First-principles data

We ran GGA-PBEsol on Y2Hf2N3 (space group R-3m) and found that its density is 9.34 g/cm³, its energy above competing phases is 49 meV/atom and its states at Fermi level is 0.42 per eV per atom.
When CaP$_{4}$ (space group P2$_{1}$/c) is calculated with GGA-PBEsol, the lowest optical phonon at the zone centre (negative if imaginary) is 71.77 cm⁻¹.
We ran r²SCAN on amorphous Se$_{0.4}$Sb$_{0.29}$Ge$_{0.21}$In$_{0.1}$ (remark: a learned potential made the glass) and found that its static dielectric constant is 28.676.
When LaCuZn$_{2}$Ga (space group Imm2) is calculated with r²SCAN, the unscreened plasma energy of free electrons is 4.91 eV, the least unscreened plasma energy over polarisations is 4.13 eV, the lowest plasmon is 12.88 eV, the plasmonic quality −ε1/ε2 at 633 nm is 0.34, the sunlight absorbed by an opaque piece is 36 % and the daylight through a 10 nm film is 28 %.